First-principles data

| compound | symmetry | system | theory | result |
|---|---|---|---|---|
| AuCa2Si2 | C2/m, #12 | (010) surface, AuCa2Si2 termination above AuCa2Si2 | r2SCAN meta-GGA | outward relaxation of surface Au atoms relative to the slab center -0.25 Å; outward relaxation of surface Si atoms relative to the slab center 0.01 Å |
| Al3Ni | Pnma, #62 | - | r2SCAN meta-GGA | average linear TEC at T = 1000 K 12.9 10⁻⁶/K; average linear TEC at T = 1300 K 13.0 10⁻⁶/K |
| Al6As7B | R3m, #160 | +1.5% biaxial strain in the (0001) plane | HSE06 hybrid DFT | theoretical E_gap 1.0 eV |
| C36H36N2Si2 | P-1, #2 | - | r²SCAN+rVV10 | atomic volume 10 Å³ per atom |